DFT results

Calculations on Cu2Rh4Zr5Hf (No. 107) (+3% biaxial strain in the (110) plane) with HISS yield a V/N of 17.5 A^3/atom.
With r2SCAN, we obtain for Ta2NaN3 (No. 160) a crystallographic density D_x of 10.26 g/cm^3, a cohesive energy of the solid of 6.29 eV atom⁻¹ and an electronic density of states at the Fermi level N(E_F) of 0.042 per eV per atom.